Computed values

## Al₅Cr₂V₂ (No. 71)
vdW-DF2 results
volume of the conventional unit cell: 261.3 Å³
number of formula units Z: 2

## SrKSbF₆ (No. 143)
r²SCAN results
volume of the conventional unit cell (Z = 1): 136.3 Å³
volume per atom: 15.15 Å³

## VNbTiSi₆ (No. 3)
GGA-PBE results
volume of the conventional unit cell (9 atoms): 125.2 Å³

## 3R-WS₂
LDA results
volume of the conventional unit cell (hexagonal axes): 152.0 Å³
number of formula units Z: 3
volume per atom: 16.89 Å³

## ordered Sn₀.₇₅Ge₀.₂₅O₂ (No. 65)
PET-OMAD-S (machine-learned potential) results
volume of the conventional unit cell (24 atoms): 275.0 Å³

## MnNaCs₂F₆ (No. 139)
r²SCAN+U results
volume of the conventional unit cell: 332.4 Å³
number of formula units Z: 2
volume per atom: 16.62 Å³

## In₈Mn₃CdO₁₆ (No. 115)
r²SCAN+U results
volume of the conventional unit cell (28 atoms): 375.2 Å³

## In₂ZnIr (No. 194)
r²SCAN results
volume of the conventional unit cell (Z = 2): 147.0 Å³

## Sc4AlN5 (R-3m)
PET-OMAD-S (machine-learned potential) results
volume of the conventional unit cell (hexagonal axes): 316.8 Å³
number of atoms in the cell: 30

## CuPr₂RbSe₄ (No. 63)
GGA-PBE results
volume of the conventional unit cell (Z = 4): 934.1 Å³

## Fe4Ni15As (C2/m)
r²SCAN results
volume of the conventional unit cell: 437.6 Å³
number of atoms in the cell: 40

## VMgRbO₄ (No. 146)
r²SCAN results
volume of the conventional unit cell (hexagonal axes, 21 atoms): 398.2 Å³
volume per atom: 18.96 Å³

## CdBaGeS₄ (No. 82)
r²SCAN results
volume of the conventional unit cell (Z = 2): 375.9 Å³

## SnCdBr₄ (No. 12)
LDA results
volume of the conventional unit cell (12 atoms): 353.4 Å³

## CuScRbN₂ (No. 115)
MACE-MPA-0 (machine-learned potential) results
volume of the conventional unit cell: 96.60 Å³
number of atoms in the cell: 5

## Ba₂GeBr₆ (No. 14)
r²SCAN+rVV10 results
volume of the conventional unit cell (Z = 2): 590.4 Å³

## GaPO₄ (No. 20)
LDA results
volume of the conventional unit cell (Z = 4): 317.9 Å³

## ordered Cd₀.₈Zn₀.₂S (No. 119)
Stillinger-Weber (force field) results
volume of the conventional unit cell: 474.2 Å³
number of atoms in the cell: 20
volume per atom: 23.71 Å³

## Ni₄GeSi (No. 26)
SevenNet-l3i5 (machine-learned potential) results
volume of the conventional unit cell: 137.2 Å³
number of formula units Z: 2
volume per atom: 11.43 Å³

## CeYLi4In2 (P4/mmm)
GGA-PBEsol results
volume of the conventional unit cell (Z = 1): 159.7 Å³

## La2TiO4 (I4/mmm)
r²SCAN results
volume of the conventional unit cell (Z = 2): 194.2 Å³

## CrCs₂Te₂ (No. 72)
GGA-PBE results
volume of the conventional unit cell: 897.4 Å³
number of atoms in the cell: 20

## cubic TaNaO₃ (No. 221)
r²SCAN results
volume of the conventional unit cell (Z = 1): 61.39 Å³

## Sc2AsBi (P4/mmm)
LDA results
volume of the conventional unit cell (Z = 1): 89.34 Å³